Calculated properties

BaAg3ZnTa3O12 (#148)
functional: r2SCAN meta-GGA
conventional cell volume (hexagonal axes, 60 atoms): 732.6 Å³

LiFe7Co16Sn7P (#107)
functional: r2SCAN meta-GGA
conventional cell volume (Z = 2): 822.4 Å³